DFT results

- amorphous Si67Mg18B8Al7 oxide: r²SCAN+rVV10 (remark: a learned potential made the glass) avg. bond length 1.706 Å, E_form -2.934 eV atom⁻¹